Simulation summary

With the study of adsorption in HSE06 (starting from r²SCAN's structures), we obtain for YPb₂Sn(010) surface in No. 63 an O adsorption energy (HSE06) of 0.41 eV.